We ran DFT-r2SCAN on As3Ge2Mg2P in C2 and found that its total (electronic + ionic) dielectric constant is 11.7.

When Al2Ga2SbAs3 in Pmm2 is calculated with DFT-HSE06, the lattice parameter a is 4.106 angstrom, the lattice parameter b is 4.107 angstrom, the c-axis length is 11.58 angstrom, the crystal density is 4.591 g/cm³, the average nearest-neighbor distance is 2.495 angstrom and the minimum first-shell distance around Sb is 2.605 angstrom.

We ran r2SCAN+U+rVV10 on Cu2U3O8(CO3)2(OH)2·4H2O in P-1 and found that its site-averaged Cu spin moment (incl. induced contributions) is 1 μ_B.

When CuRhSr3 in P2_1/m is calculated with DFT-r2SCAN, the real permittivity ε′ at 633 nm is -0.77 and the imaginary dielectric function ε_2(633 nm) is 15.

We ran optB88-vdW on Mo2N3 in Cm (remark: doubtful: it includes the strain energy of another functional's geometry) and found that its ΔE_f is -0.55 eV atom⁻¹.

When Pb5V3O12Cl in P63/m is calculated with DFT-r2SCAN, the stiffness coefficient c11 is 71.0 GPa, the stiffness coefficient c12 is 22.9 GPa, the stiffness coefficient c13 is 42.9 GPa, the stiffness coefficient c33 is 103 GPa and the stiffness coefficient c44 is 25.0 GPa.

We ran r2SCAN with HSE06's shift on amorphous Ge32Se30S28Te10 (remark: a learned potential made the glass) and found that its RI at 1550 nm is 2.435.

We ran DFT-PBEsol on GeIKO6 in P312 and found that its V/N is 14.8 A^3/atom.

When Ca2SnZn in P4/mmm is calculated with PET-OMat-S (machine-learned potential), the V/N is 27.0 A^3/atom.

We ran r2SCAN+rVV10 with HSE06 band edges on a vanadium vacancy defect (Va_{V}) in O9Se2V2 in P2_1/c (Wyckoff 4e, x = 0.39, y = 0.13, z = 0.63) and found that its ZPL (e⁻ capture at q = +2) is 1.85 eV and its classical energy barrier to non-radiative electron capture by the defect in charge state +2 is 0.02 eV.

When Bi10O39Ti12 in P1 is calculated with r2SCANh, the V/N is 13.4 A^3/atom.

When C6H2CaO4S in Pbcm is calculated with r2SCAN+rVV10, the calcium electric field gradient (V_zz) is 1.80 ×10²¹ V/m², the Ca quadrupolar asymmetry parameter η_Q is 0.37, the magnitude of e²qQ/h at the Ca site is 1.77 MHz, the Ca NQR frequency ν_NQR (highest line) is 0.375 MHz, the hydrogen electric field gradient (V_zz) is 2.92 ×10²¹ V/m² and the H quadrupolar asymmetry parameter η_Q is 0.05.

We ran DFT-HSE06 on β-F6Na2Th and found that its computed smallest direct gap is 9.16 eV, its computed energy gap including spin-orbit interaction is 8.92 eV and its computed minimum direct band gap with spin-orbit coupling is 9.01 eV.

We ran DFT-r2SCAN on CoGa2 in P4/mmm and found that its minimum cobalt–gallium bond distance d_min is 2.43 angstrom.

When a film of Zr3GeO8(001) on ZnP2(001) is calculated with r2SCAN+rVV10, the interface separation energy is 0.85 J m⁻², the d_min (film–substrate) is 2.09 angstrom and the interfacial dipole is -0.03 eV.

We ran r2SCAN+rVV10 on the (101) surface plane of NH4NaSO4·2H2O in P2_12_12_1 (H (out of H5NaO2) termination above H (out of HO), N, H, H2O, O (out of HO), H4NaO2 (out of H5NaO2) and O) and found that its occupied surface-state energy referenced to the valence band top is 0.21 eV, its E_CBM − E_SS (lowest unoccupied surface state) is 0.13 eV and its tensile surface stress τ averaged over in-plane directions is 0.2 N/m.

When p-type conduction in As2Ba2Cd in Cmc2_1 is calculated with HSE06 + SOC, the peak relaxation-time-normalized power factor at room temperature is 5.1 ×10¹⁰ W/(m K² s), the peak relaxation-time-normalized power factor at 600 K is 15 ×10¹⁰ W/(m K² s) and the peak relaxation-time-normalized power factor at 900 K is 25 ×10¹⁰ W/(m K² s).

When CrMo3V4 in P4/mmm is calculated with DFT-r2SCAN, the interband imaginary permittivity ε″ at 0.5 eV is 85, the interband imaginary permittivity ε″ at 0.75 eV is 47, the interband imaginary permittivity ε″ at 1 eV is 34, the interband imaginary permittivity ε″ at 1.25 eV is 32, the interband imaginary permittivity ε″ at 1.5 eV is 28 and the interband imaginary permittivity ε″ at 2 eV is 29.

When IrO6ScSr in P312 is calculated with DFT-r2SCAN, the real permittivity ε′ at 633 nm is 6.5 and the imaginary dielectric function ε_2(633 nm) is 6.4.

We ran HSE06 + SOC on n-type conduction in Cu2MgSSiTe3 in Cm and found that its (PF/τ)_max (300 K, abs(S) ≥ 100 μV/K) is 4.3 ×10¹⁰ W/(m K² s) and its (PF/τ)_max (600 K, abs(S) ≥ 100 μV/K) is 17 ×10¹⁰ W/(m K² s).

When CdF8Li2Zr in I-4 is calculated with DFT-r2SCAN, the rms displacement of Li along c at 298 K is 0.136 angstrom, the rms vibrational amplitude of lithium in a direction perpendicular to c at 298 K is 0.108 angstrom, the rms displacement of Cd along c at 298 K is 0.080 angstrom, the rms vibrational amplitude of cadmium in a direction perpendicular to c at 298 K is 0.092 angstrom, the rms displacement of Zr along c at 298 K is 0.073 angstrom and the rms vibrational amplitude of zirconium in a direction perpendicular to c at 298 K is 0.080 angstrom.

When Ca5Si2N6 in C2/m is calculated with DFT-HSE06, the computed smallest direct gap is 3.76 eV and the computed energy gap including spin-orbit interaction is 3.72 eV.

When AuCl4Rb in C2/c is calculated with r2SCAN+rVV10, the stiffness coefficient c44 is 11.5 GPa, the stiffness coefficient c55 is 5.5 GPa, the stiffness coefficient c66 is 4.7 GPa, the stiffness coefficient c15 is 1.6 GPa, the stiffness coefficient c25 is 1.1 GPa and the stiffness coefficient c35 is -1.3 GPa.

We ran r2SCAN+rVV10 on Am2Cl8Fr3 in P-1 and found that its computed energy gap including spin-orbit interaction is 0.00 eV.

We ran DFT-r2SCAN on the (10-2) surface plane of Au5F21Y2 in P2/c (F termination above F and F, from the bulk band edges) and found that its conduction band minimum below the vacuum level is 6.92 eV.

We ran DFT-HSE06 on RbSc5Te8 in C2/m (+2% uniaxial deformation along [100], cell otherwise fixed) and found that its computed smallest direct gap is 1.315 eV.

When Ag3S2SbSe2 in C2 is calculated with r2SCAN + SOC (remark: The undoped crystal's own electrons and holes change the coefficient by 10 μV/K or more up to 10¹⁸ per cm³ at 600 K and up to 10¹⁹ at 900 K, and the second set's often at heavier doping and lower temperature too. Those values, of which some even have their sign reversed, hang on the gap, and on giving electrons and holes the same relaxation time. r2SCAN usually makes a gap too narrow. HSE06 gives these bands a gap of 1.07 eV), the S (undoped, 300 K) is -384 uV/K, the S (undoped, 600 K) is -250 uV/K and the S (undoped, 900 K) is -191 uV/K.

We ran DD-r2SCANH on AgS2TaO7 in Cmcm and found that its computed smallest direct gap is 4.488 eV and its median optical transition energy E_med is 10.47 eV.

When NiRb2S4Ta in Fddd is calculated with r2SCAN+rVV10, the N_V (300 K) is 5.8e+20 cm^-3, the spacing between the uppermost valence band and the next one of like spin is 0.00 eV and the energy offset to the valence-band maximum of the other spin channel is 0.38 eV.

We ran DFT-r2SCAN on the (101) surface plane of AlNi5Zn2 in I4/mmm (Ni termination above Ni and Ni) and found that its work function is 4.73 eV.

We ran DFT-r2SCAN on Th3P4-type As4U3 and found that its arsenic electric field gradient (V_zz) is -1.25 ×10²¹ V/m², its As quadrupolar asymmetry parameter η_Q is 0.00, its magnitude of e²qQ/h at the As site is 9.40 MHz and its As NQR frequency ν_NQR (highest line) is 4.70 MHz.

We ran r2SCAN+rVV10 on CsPO2S in P-1 and found that its electron effective mass m* is 0.50 m_0.